DFT results

Within r2SCAN, SrBiTaO6 (space group P-31c, no. 163) is found to have a volume of 15 Å³ per atom. Within revPBE+D3, BaV2O6·H2O (space group P212121) is found to have a volume of 14 Å³ per atom. Within r2SCAN+rVV10, LaCuTe2 (space group P2/m) is found to have a volume of 30 Å³ per atom. Tl2CaMnCl6 (space group R-3) was studied in r2SCAN+U+rVV10, where its volume equals 27 Å³ per atom.